Simulation summary

TaNb10 (C2/m) by r²SCAN -> shortest distance from Nb to its first shell of neighbours 2.840 Å, longest distance from Nb to its first shell of neighbours 2.876 Å